First-principles data

Q: What does r2SCAN meta-GGA give for WGe2 (space group I4/mmm) (+2.4% biaxial strain in the (110) plane)?
A: The volume per atom is 15.7 Å3/atom.

Q: What does PBEsol+D3 give for wurtz-stannite Ag2ZnSiS4 ((001) in-plane biaxial strain of +2%)?
A: The volume per atom is 20.0 Å3/atom.